Computed values

compound	symmetry	method	remark	result
zircon-type LuPO4	I4_1/amd	MACE-MPA-0 (machine-learned potential)	-	volume of the unit cell (24 atoms) 280.1 Å³
monoclinic Cu3InFe2S6	C2	PET-OMat-S (machine-learned potential)	not the ground state	volume of the unit cell (Z = 2) 462.4 Å³
GeBi2Te4	I-4m2	DFT-r2SCAN	-	cell volume (14 atoms) 470.5 Å³
GaAl2Sb3	P63mc	MS-B86bl	-	cell volume V 358.0 Å³; number of formula units Z 2; volume per atom 29.83 Å³
AuAg4	R-3m	DFT-PBEsol	-	cell volume V (hexagonal axes, 15 atoms) 250.5 Å³
tetragonal CaAgGa3	I-4m2	DFT-r2SCAN	-	conventional cell volume 198.6 Å³; number of atoms in the cell 10; volume per atom 19.86 Å³
CuFe2F6	P-1	r2SCAN+U	-	unit cell volume (Z = 1) 106.1 Å³
hexagonal LuAuIn	P-62m	DFT-r2SCAN	-	cell volume 196.0 Å³; number of formula units Z 3
rhombohedral MnZrO3	R-3	rigid-ion Morse (force field)	-	cell volume (hexagonal axes) 380.7 Å³; number of atoms in the cell 30
C7H7NO3S	P-1	r2SCAN+D4	-	volume of the conventional unit cell 373.5 Å³; number of atoms in the cell 38
hexagonal TiNiSi	P-62m	DFT-PBEsol	-	volume of the conventional unit cell (Z = 3) 115.1 Å³
IrCo2Pt	R-3m	DFT-r2SCAN	-	conventional cell volume (hexagonal axes) 157.7 Å³; number of atoms in the cell 12
α-PtO2	P-3m1	PBE+D3(BJ)	-	volume of the unit cell (3 atoms) 35.54 Å³
LiBeSb	R3m	r2SCAN+rVV10	-	conventional cell volume (hexagonal axes, 45 atoms) 755.5 Å³
zinc-blende CdS	F-43m	DFT-PBE	-	unit cell volume 207.1 Å³; number of formula units Z 4
rhombohedral In2Ga2AlSb5	R3m	DFT (LDA)	-	volume of the unit cell (hexagonal axes) 908.2 Å³; number of atoms in the cell 30
orthorhombic TiFeB2	Amm2	SevenNet-l3i5 (machine-learned potential)	-	unit cell volume 73.77 Å³; number of atoms in the cell 8
rhombohedral BaMn(CO3)2	R-3	DFT-r2SCAN	-	unit cell volume (hexagonal axes) 386.7 Å³; number of atoms in the cell 30; volume per atom 12.89 Å³
PrRu4P12	Im-3	vdW-DF2	-	unit cell volume 581.7 Å³; number of formula units Z 2
AlPNAs	P-6m2	vdW-DF-cx	-	unit-cell volume 67.03 Å³; number of atoms in the cell 4
monoclinic Ca2Y3Sn4	P2_1/c	DFT-r2SCAN	-	unit cell volume (18 atoms) 530.3 Å³; volume per atom 29.46 Å³
Hg3AsF6	P-31m	r2SCAN+rVV10	-	unit-cell volume 159.0 Å³; number of formula units Z 1
MgSnN2	Ima2	PET-OMat-S (machine-learned potential)	-	cell volume (16 atoms) 277.0 Å³; volume per atom 17.32 Å³
orthorhombic MgHg3S3Te	Pmn2_1	DFT-r2SCAN	-	unit cell volume 437.7 Å³; number of formula units Z 2